DFT results

Formula & Symmetry & Case & Method & Remark & Result \\
\hline
MgRuIn$_{2}$ & Cmcm, orthorhombic & - & r2SCAN & - & width of the hyperbolic region 0.00 eV; mean imaginary dielectric constant ε₂ due to interband transitions at wavelengths of 800 to 2500 nm 41 \\
C6Br6 & P21/c & -1.5% biaxial strain in the (100) plane & HSE06+D3 & - & a 8.709 Å; lattice parameter b 4.103 Å; c-axis lattice parameter 17.03 Å; calculated density 3.363 g/cm^3; ⟨d$_{NN}$⟩ 1.634 Å; shortest bond length from C to its first coordination sphere 1.397 Å \\
Mg5PdIn2Ga2 & P4/mbm & - & r2SCAN & - & R(450 nm) 73 %; R(550 nm) 82 %; R(633 nm) 82 %; R(650 nm) 82 % \\
MoRu/ZrO$_{2}$ interface & - & - & r2SCAN & a learned potential made the glass & metal work function after separation from the dielectric 4.252 eV; work per unit area to separate the interface without relaxation 2.786 J/m² \\
AgAl$_{2}$SbTe$_{2}$ & I-4m2, tetragonal & temperature: 300 & Boltzmann equation in r2SCAN+rVV10 & - & average lattice thermal conductivity at 300 K from the Boltzmann transport equation with r2SCAN 2.96 W m⁻¹ K⁻¹; lowest directional κ$_{L}$ at 300 K (r2SCAN+vdW) 1.34 W m⁻¹ K⁻¹; κ$_{lat}$ anisotropy (most conductive over least conductive direction) at T = 300 K in r2SCAN with a dispersion correction 2.8; mean relative phonon linewidth at 300 K (dispersion-corrected r2SCAN) 2.0 %; coherence fraction κ$_{C}$/(κ$_{P}$ + κ$_{C}$) at 300 K from r2SCAN BTE calculations 2.15 % \\
ZnSnAs$_{2}$ (zinc tin arsenide) & P-4m2, tetragonal & conduction-band electrons & HSE06 + spin-orbit coupling & - & (S²σ/τ)_max at T = 300 K subject to abs(S) ≥ 100 μV/K 3.3 ×10¹⁰ W/(m K² s); (S²σ/τ)_max at T = 900 K subject to abs(S) ≥ 100 μV/K 22 ×10¹⁰ W/(m K² s) \\
NaCa$_{2}$MnCl$_{8}$ & P2/m, monoclinic & - & r2SCAN+U+rVV10 & - & zz component of the Na electric-field-gradient tensor in its principal axis system 0.80 ×10²¹ V/m²; asymmetry parameter of the electric field gradient at Na 0.57; magnitude of e²qQ/h at the Na site 2.00 MHz; max. NQR freq. (Na) 1.05 MHz; zz component of the Ca electric-field-gradient tensor in its principal axis system 2.54 ×10²¹ V/m²; asymmetry parameter of the electric field gradient at Ca 0.30 \\
FeTi$_{2}$O$_{2}$(PO$_{4}$)$_{2}$ & P2$_{1}$/c, monoclinic & - & r2SCAN+U & - & Fe a-axis RMS displacement at 298 K 0.089 Å; rms vibrational amplitude of Fe in the b direction at 298 K 0.075 Å; rms displacement of Fe along c at 298 K 0.086 Å; Ti a-axis RMS displacement at 298 K 0.075 Å; rms vibrational amplitude of Ti in the b direction at 298 K 0.071 Å; rms displacement of Ti along c at 298 K 0.074 Å \\
Sr2ZnSbAs & Cmc21 & - & r2SCAN+rVV10 and r2SCAN & - & electron Fröhlich coupling constant 0.372; polaron binding energy E$_{pol}$ (electron) 8.0 meV; polaron mass for electrons 0.15 m0; hole Fröhlich coupling constant 0.681; hole-polaron binding energy E$_{b}$ 14 meV; effective mass of the hole polaron 0.38 m0 \\
Os$_{3}$Ge & Pm-3m, cubic & - & PBEsol+SOC & - & magnetic moment per atom 0.1 μB per atom \\
ScSe & P63/mmc & - & r2SCAN & metallic, and in good metals electrons carry most of the heat & electronic thermal conductivity LσT at 300 K (Wiedemann–Franz) 21 W m⁻¹ K⁻¹; Pugh's ratio B/G 1.85; P-wave velocity V$_{P}$ 5.36 km/s; shear-wave speed c$_{s}$ 3.00 km/s; Debye sound velocity v$_{D}$ 3.34 km/s; θ$_{D}$ 363 K; κ$_{L}$,min 0.84 W m⁻¹ K⁻¹ \\
La$_{5}$InTe$_{4}$ & I4/m, tetragonal & - & r2SCAN+rVV10 & - & calculated density 6.41 g/cm^3; energy relative to competing phases 0 meV per atom; cohesive energy (E$_{coh}$) 4.99 eV atom⁻¹; density of states at the Fermi energy 0.45 per eV per atom \\